First-principles data

When a Pb substitutional on Bi in Ag3BiO3 in I4_1, No. 80 (8b site (0.1, 0.27, 0.38), in equilibrium with the compound's decomposition products) is calculated with r²SCAN with HSE06 band edges (remark: further charges may be stable), the formation energy with Fermi level at valence band top (charge -1) is 1.48 eV.